Calculated properties

Sc2SbSe in Pmma by DFT (r2SCAN) (remark: metallic, and in good metals electrons carry most of the heat) => B/G ratio 1.60, longitudinal wave speed c_L 5.21 km/s, shear wave velocity 3.05 km/s, Debye sound velocity v_D 3.38 km/s, θ_D 351 K, minimum lattice contribution to the thermal conductivity 0.76 W m-1 K-1
ordered NbOI0.5Br1.5 in P1, +3% uniaxial strain along [010] by HSE06+D3(BJ) => calculated bandgap 1.69 eV
cadmium neptunium iodide CdNpI6 in P-31m by r2SCAN+rVV10 => zz component of the Cd electric-field-gradient tensor in its principal axis system -1.44 ×10²¹ V/m², electric field gradient asymmetry η at the cadmium nucleus 0.02, zz component of the I electric-field-gradient tensor in its principal axis system -23.6 ×10²¹ V/m², electric field gradient asymmetry η at the iodine nucleus 0.75, magnitude of e²qQ/h at the I site 393 MHz, highest ν_NQR(I) 108 MHz
intermetallic YCo3Ni2 (10-10) surface in P6/mmm by RPBE => adsorption energy of atomic carbon at the GGA-RPBE level 1.39 eV
CdSe(110) [F-43m] on a PbSe(110) [Fm-3m] substrate, coincidence cell 3 by r2SCAN+rVV10 => work of separation W_sep 0.412 J m-2, shortest distance across the interface 2.69 Å, interface dipole barrier 0.503 eV
nickel silicide Ni4Si in I4/m by DFT (r2SCAN) => calculated bandgap 0.00 eV
CsCl-type Mg0.5Hg0.5 by r2SCAN+rVV10 => magnetization M 0.00 μB per atom
TeSe in Cmcm by r2SCAN+rVV10 => interband ε_2 at 3 eV 2.1, interband ε_2 at 5 eV 0.45